Calculations on an O-site vacancy in terbium orthotantalate [C2/c, #15] (8f site at (0.24, 0.47, 0.21)) with DD-RSH-CAM (remark: 4f levels left out) yield a (-/2-) level relative to the valence band maximum of 6.59 eV.

Calculations on the H interstitial in Ba3 Na1 O6 Ta1 [R-3c, #167] with r2SCAN with HSE06 band edges yield a (+/-) level relative to the valence band maximum of 3.27 eV and a (+/-) level's depth below the conduction band minimum of 1.66 eV.

Calculations on a Ti self-interstitial in tetragonal lead titanium oxide with r2SCAN with HSE06 band edges yield a (4+/3+) level relative to the valence band maximum of 1.61 eV, a (4+/3+) level's depth below the conduction band minimum of 1.45 eV, a (+/0) level relative to the valence band maximum of 2.83 eV and a (+/0) level's depth below the conduction band minimum of 0.23 eV.

Calculations on Al on Mg's site in MgZnSe2 [P-4m2] with HSE06 (remark: further charges may be stable) yield a (+/0) level relative to the valence band maximum of 2.90 eV and a (+/0) level's depth below the conduction band minimum of 0.04 eV.

With DD-RSH-CAM, we obtain for Si on N's site in Mg2PN3 [Cmc21] (site 8b at 0.14 0.2 0.55) (remark: further charges may be stable) a (3+/2+) level relative to the valence band maximum of 1.15 eV, a (3+/2+) level's depth below the conduction band minimum of 4.87 eV, a (2+/+) level relative to the valence band maximum of 1.86 eV, a (2+/+) level's depth below the conduction band minimum of 4.15 eV, a (+/0) level relative to the valence band maximum of 2.03 eV and a (+/0) level's depth below the conduction band minimum of 3.99 eV.

With r2SCAN+rVV10 with HSE06 band edges, we obtain for Sr-site Co in S3 Se1 Sr4 [C2/m, #12] (on the 4i (0.37, 0, 0.13) site) (remark: further charges may be stable) a (3+/+) level relative to the valence band maximum of 0.08 eV, a (3+/+) level's depth below the conduction band minimum of 3.19 eV, a (+/0) level relative to the valence band maximum of 0.31 eV, a (+/0) level's depth below the conduction band minimum of 2.97 eV, a (0/-) level relative to the valence band maximum of 2.00 eV and a (0/-) level's depth below the conduction band minimum of 1.28 eV.

With HSE06, we obtain for Zn vacancy in Ag2ZnGeSe4 [I-4] a (0/-) level relative to the valence band maximum of 0.34 eV, a (0/-) level's depth below the conduction band minimum of 0.92 eV, a (-/2-) level relative to the valence band maximum of 0.49 eV and a (-/2-) level's depth below the conduction band minimum of 0.77 eV.

With r2SCAN, we obtain for the N interstitial in glassy GaO (atomic ratio Ga:O = 40:60) (mean value for the sites sampled) (remark: the same calculation in HSE06 failed its lab check; a learned potential made the glass) a (+/0) level relative to the valence band maximum of 1.36 eV, a (0/-) level relative to the valence band maximum of 1.95 eV, a (-/2-) level relative to the valence band maximum of 2.12 eV, a (2-/3-) level relative to the valence band maximum of 1.81 eV, a (+/-) level relative to the valence band maximum of 1.65 eV and a (0/2-) level relative to the valence band maximum of 2.03 eV.

With HSE06, we obtain for an Os-site vacancy in Os1 Sb1 Se1 [P21/c, #14] (remark: further charges may be stable) a (+/0) level relative to the valence band maximum of 0.68 eV, a (+/0) level's depth below the conduction band minimum of 1.11 eV, a (0/-) level relative to the valence band maximum of 0.81 eV, a (0/-) level's depth below the conduction band minimum of 0.98 eV, a (-/2-) level relative to the valence band maximum of 0.91 eV and a (-/2-) level's depth below the conduction band minimum of 0.88 eV.

Calculations on Na vacancy in Na3SbO3 [I-43m] with HSE06 (remark: further charges may be stable) yield a (0/-) level relative to the valence band maximum of 0.73 eV and a (0/-) level's depth below the conduction band minimum of 3.35 eV.

Calculations on Sb-site Sn in cubic aluminium antimonide with r2SCAN+rVV10 with HSE06 band edges (remark: further charges may be stable) yield a (0/-) level relative to the valence band maximum of 0.28 eV and a (0/-) level's depth below the conduction band minimum of 1.48 eV.

With r2SCAN+rVV10 with HSE06 band edges, we obtain for an As-site vacancy in As3 Ge2 Si1 [C2/m, #12] (on the 4i (0.34, 0, 0.95) site) a (0/-) level relative to the valence band maximum of 0.36 eV, a (0/-) level's depth below the conduction band minimum of 0.74 eV, a (-/2-) level relative to the valence band maximum of 0.83 eV and a (-/2-) level's depth below the conduction band minimum of 0.27 eV.

With HSE06, we obtain for a Bi-site vacancy in B2 Bi1 F1 O4 [P32, #145] a (-/3-) level relative to the valence band maximum of 2.03 eV and a (-/3-) level's depth below the conduction band minimum of 3.92 eV.

With PBE0, we obtain for Si on Hf's site next to Ti on Hf's site in HfSiO4 [I41/amd] a (+/0) level relative to the valence band maximum of 1.07 eV, a (0/-) level relative to the valence band maximum of 4.02 eV, a (-/2-) level relative to the valence band maximum of 5.87 eV and a (2-/3-) level relative to the valence band maximum of 6.25 eV.

With PBE0, we obtain for Hf-site Sn complexed with an O self-interstitial in baddeleyite-type hafnium dioxide (remark: the host may rearrange around Sn_Hf–O_i(-4)) a (2-/4-) level relative to the valence band maximum of 5.03 eV.

With r2SCAN with HSE06 band edges, we obtain for interstitial O in CuNbO3 [C2/m] a (-/2-) level relative to the valence band maximum of 1.01 eV and a (-/2-) level's depth below the conduction band minimum of 1.20 eV.

With r2SCAN with HSE06 band edges, we obtain for an O-site vacancy in Au1 I4 K1 O12 [C2, #5] (multiplicity 4, Wyckoff letter c, fractional position 0.03, 0.43, 0.2) (remark: further charges may be stable) a (2+/+) level relative to the valence band maximum of 1.68 eV, a (2+/+) level's depth below the conduction band minimum of 2.06 eV, a (+/0) level relative to the valence band maximum of 1.72 eV and a (+/0) level's depth below the conduction band minimum of 2.01 eV.

Calculations on an As self-interstitial in As7 Ga8 P1 [F-43m, #216] with r2SCAN with HSE06 band edges yield a (0/-) level relative to the valence band maximum of 0.93 eV and a (0/-) level's depth below the conduction band minimum of 0.56 eV.

With r2SCAN with HSE06 band edges, we obtain for As-site C in As4 Be1 Si2 Zn1 [I-4, #82] a (0/-) level relative to the valence band maximum of 0.05 eV and a (0/-) level's depth below the conduction band minimum of 1.71 eV.

Calculations on O-site Cl in pyrochlore lutetium stannate (8a site at (0.12, 0.12, 0.12)) with r2SCAN with HSE06 band edges (remark: further charges may be stable) yield a (+/-) level relative to the valence band maximum of 4.19 eV and a (+/-) level's depth below the conduction band minimum of 0.22 eV.

With HSE06, we obtain for Ca-site Tb in Ca6 O8 Sn1 [Fm-3m, #225] (remark: 4f levels left out) a (+/0) level relative to the valence band maximum of 4.86 eV and a (+/0) level's depth below the conduction band minimum of 0.05 eV.

With r2SCAN+rVV10 with HSE06 band edges, we obtain for Zn-site Al in Cd1 Se2 Zn1 [I-42d, #122] a (+/0) level relative to the valence band maximum of 1.88 eV and a (+/0) level's depth below the conduction band minimum of 0.02 eV.

With r2SCAN with HSE06 band edges, we obtain for an O self-interstitial in Ba1 O5 Pt1 Sm2 [P4/mbm, #127] (remark: further charges may be stable; 4f levels left out) a (0/-) level relative to the valence band maximum of 1.50 eV, a (0/-) level's depth below the conduction band minimum of 2.40 eV, a (-/2-) level relative to the valence band maximum of 2.67 eV and a (-/2-) level's depth below the conduction band minimum of 1.23 eV.

Calculations on a Zn-site vacancy in Ag1 In1 S5 Zn3 [P1, #1] (1a site at (0.5, 0.34, 0.01)) with r2SCAN with HSE06 band edges (remark: further charges may be stable) yield a (2+/0) level relative to the valence band maximum of 0.23 eV, a (2+/0) level's depth below the conduction band minimum of 2.17 eV, a (-/2-) level relative to the valence band maximum of 0.96 eV and a (-/2-) level's depth below the conduction band minimum of 1.44 eV.

Calculations on O-site F in Bi6 Ca1 O20 V4 [P-1, #2] (on the 2i (0.25, 0.19, 0.76) site) with HSE06 yield a (+/0) level relative to the valence band maximum of 2.56 eV and a (+/0) level's depth below the conduction band minimum of 1.42 eV.

With DD-RSH-CAM, we obtain for Y on Zn's site in Y2ZnSe4 [Fd-3m] a (+/0) level relative to the valence band maximum of 1.42 eV and a (+/0) level's depth below the conduction band minimum of 0.01 eV.

With HSE06, we obtain for O-site F in C9H5CrNO4 [P21/c, #14] (reduced coordinates (0.45, 0.62, 0.05), position 4e) a (0/-) level relative to the valence band maximum of 2.16 eV and a (0/-) level's depth below the conduction band minimum of 0.54 eV.

Calculations on O-site C in glassy InGaZnO (atomic ratio In:Ga:Zn:O = 14.3:14.3:14.3:57.1) (mean value for the sites sampled) with HSE06 (remark: this method failed its lab check; a learned potential made the glass; often metastable) yield a (-/2-) level relative to the valence band maximum of 2.70 eV, a (-/2-) level's depth below the conduction band minimum of -0.01 eV, a (+/-) level relative to the valence band maximum of 2.92 eV, a (+/-) level's depth below the conduction band minimum of -0.23 eV, a (0/2-) level relative to the valence band maximum of 2.95 eV and a (0/2-) level's depth below the conduction band minimum of -0.26 eV.

Calculations on Ba on Rb's site in RbNa2TmF6 [R3] with DD-RSH-CAM (remark: further charges may be stable; 4f levels left out) yield a (+/0) level relative to the valence band maximum of 11.64 eV, a (+/0) level's depth below the conduction band minimum of 1.51 eV, a (0/-) level relative to the valence band maximum of 11.79 eV and a (0/-) level's depth below the conduction band minimum of 1.36 eV.

With HSE06, we obtain for interstitial H in ScIn(BO3)2 [R-3] a (+/-) level relative to the valence band maximum of 4.17 eV and a (+/-) level's depth below the conduction band minimum of 1.80 eV.

Calculations on a Pd self-interstitial in O4 Pd1 Ti1 [I41md, #109] with r2SCAN with HSE06 band edges (remark: further charges may be stable) yield a (4+/3+) level relative to the valence band maximum of 1.44 eV and a (4+/3+) level's depth below the conduction band minimum of 0.72 eV.

Calculations on a Pt-site vacancy in Pt2 S6 Sn1 [C2/m, #12] with r2SCAN+rVV10 with HSE06 band edges yield a (-/2-) level relative to the valence band maximum of 1.42 eV and a (-/2-) level's depth below the conduction band minimum of 0.51 eV.